Compound & Symmetry & Functional & Debye characteristic temperature from elastic data [K] \\
\hline
Ba4NiAu & C2/m, #12 & GGA-PBEsol & 105.0 \\
InBr2I & C2/m, #12 & rVV10 & 108.0 \\
CdIn2SnAsP3 & Cm, #8 & PET-OMat-S (machine-learned potential) & 273.7 \\
In2Al2AsP3 & P-4m2, #115 & r²SCAN & 370.8 \\